crystal & symmetry & theory & result \\
\hline
Bi2Zr4Sb & I-42d & r2SCAN & E_above_hull 50 meV/atom; energy of cohesion 4.81 eV/atom; D(E_F) 0.63 per eV per atom; unrenormalized Sommerfeld coefficient γ_0 10.43 mJ/(mol K²); ρ_calc 8.92 g/cc; spin-orbit-corrected formation energy per atom -0.522 eV/atom \\
Ru4LaCaP4 & Cmmm & PBEsol+DMFT & Sommerfeld coefficient γ 9.05 mJ/(mol K²) \\